{"formula": "rhombohedral HfTiNS", "sg": "R3m", "xc": "r2SCAN", "cell volume V (hexagonal axes, Z = 3) [Å³]": 159.2, "volume per atom [Å³]": 13.26}
{"formula": "rhombohedral FrIrF6", "sg": "R-3", "xc": "HSE06", "cell volume V (hexagonal axes) [Å³]": 495.0, "number of atoms in the cell": 24}
{"formula": "α-BeSO4", "xc": "r²SCAN+rVV10", "cell volume V (12 atoms) [Å³]": 135.1}
{"formula": "CaRhN", "sg": "P4/mmm", "xc": "optB88-vdW", "cell volume V (3 atoms) [Å³]": 48.69}